First-principles data

Nb2TaMo in Pmmm
functional: WC
density of electronic states g(E) within roughly 0.2 eV on either side of the Fermi level: 1.131 states/eV per atom
Fermi velocity averaged over the Fermi surface: 5.435 10⁵ m/s

La2AgSi3(11-20) surface in P-6m2, 6.3 Å thick film
functional: DFT-PBEsol
density of electronic states g(E) within roughly 0.2 eV on either side of the Fermi level: 0.748 states/eV per atom

HfTaIn4 in P4/mmm, +2% biaxial strain in the (001) plane
functional: HISS+SOC
density of electronic states g(E) within roughly 0.2 eV on either side of the Fermi level: 0.439 states/eV per atom
strain energy: 10.33 meV atom⁻¹
mean in-plane stress σ∥ (positive = tensile): 3.157 GPa

Ca3MgCu2 in P4/mmm, (100) biaxial strain, ε = +1%
functional: PBEsol+D3(BJ)
density of electronic states g(E) within roughly 0.2 eV on either side of the Fermi level: 0.831 states/eV per atom

ScAu2Si2 in I4/mmm
functional: DFT (LDA)
density of electronic states g(E) within roughly 0.2 eV on either side of the Fermi level: 0.279 states/eV per atom

C15 NbCr2 in Fd-3m
functional: HSEsol
density of electronic states g(E) within roughly 0.2 eV on either side of the Fermi level: 0.601 states/eV per atom

A15 molybdenum(001) surface, 10.6 Å thick film
functional: DFT-PBEsol
density of electronic states g(E) within roughly 0.2 eV on either side of the Fermi level: 0.852 states/eV per atom

MgLaNi2Si2 in P-3m1
functional: MS-B86bl
density of electronic states g(E) within roughly 0.2 eV on either side of the Fermi level: 0.606 states/eV per atom